Computed values

## Ge$_3$IrY$_4$ (space group Pmm2)
r²SCAN results
Fermi-level density of states: 0.62 per eV per atom

## AuMg$_3$Pd$_2$Sc$_3$(10-10) (space group P-62m), 6.2 Å slab
PET-OMat-S (machine-learned potential) results
γ$_{surf}$: 1.1 J m-2

## C$_6$H$_4$Br$_2$O$_2$S (space group Pc), (001)-plane biaxial strain: +2%, cell clamped out of plane
HSE06+D3(BJ) results
calculated lowest direct bandgap: 4.239 eV
direction-averaged hole mass m$_h$ (harmonic mean): 5.770 m_0

## Sr2NiIrO6 (space group P1)
r²SCAN+U results
% change in a per 1% change in cell volume: 0.36
percent change in lattice parameter b per 1% change in volume: 0.33
axial strain ε$_c$ (%) at a volume strain of 1%: 0.33

## ZnSe (001)/ScSn$_2$ interface
r²SCAN results
γ$_{int}$: -0.48 J m-2

## MnSiZr (space group P-62m)
r²SCAN results
L*: 77
CIE a*: 0.00
yellowness (b*): 9
CIELAB chroma C*: 9

## B19 MoRh (space group Pmma), +4.5% shear strain between [100] and [001]
HSE06 results
calculated band-gap energy: 0.0 eV
measured: unstrained MoRh (phase not stated): band gap 0 eV (a metal, no gap)

## Cs$_2$F$_{12}$In$_3$Li (space group R-3m)
r²SCAN results
hole effective mass m$_h$* in the (001) plane: 21 m_0
hole effective mass along c: 17 m_0